When Ga4SnO7 in Pmn21 is calculated with G₀W₀@HSE06, the min. E_g^dir (G0W0, HSE06 start) is 5.70 eV and the minimum direct gap minus fundamental gap (G0W0 on HSE06) is 0.39 eV.